Calculated properties

- ordered Cd₀.₅Zn₀.₅O [P-4m2], n-type carriers: HSE06 + SOC 900 K Seebeck coefficient when doped to 1e+18 carriers per cubic centimeter -433 uV/K, 900 K Seebeck coefficient when doped to 1e+19 carriers per cubic centimeter -241 uV/K, 900 K Seebeck coefficient when doped to 1e+20 carriers per cubic centimeter -91 uV/K
- SrV₃O₈ [C2/m], (101) slab, terminated by 2 O over 2 O and V, from the bulk band edges: HSE06 surface ionisation energy 7.63 eV
- MgPd8Te2 [C2/m]: r²SCAN intraband plasma frequency 3.53 eV, √⟨v_F²⟩ 4.61 ×10⁵ m/s, ρ_0λ product 19.8 ×10⁻¹⁶ Ω m², smallest principal plasma frequency 2.77 eV, max. plasma freq. 4.13 eV, best-axis ρλ 15.3 ×10⁻¹⁶ Ω m²
- LiZn₂F₅ [Cmcm]: r²SCAN ΔH_f -2.70 eV per atom
- CaCuP2O7 [P21/c]: HSE06 max. abs. magnetic moment per Cu atom (within atomic spheres) 0.79 μB
- Mn₂Rh₃O₇(OH) [P2₁/m]: r²SCAN mean atomic volume 10.1 A^3/atom
- AgMn2GaTe4 [C2]: r2SCAN+rVV10 shear modulus μ 14 GPa, Young's modulus E 34 GPa
- B1 TaC, -1% isotropic strain within the (110) plane: SCAN N(E) within ~0.2 eV of E_F 0.296 states/eV per atom, average v_F 9.992 10⁵ m/s